{"compound": "Rb2TeBr2Cl4", "space_group": "I4/m", "method": "r2SCAN+rVV10", "calculated lowest direct bandgap including spin-orbit interaction [eV]": 2.66}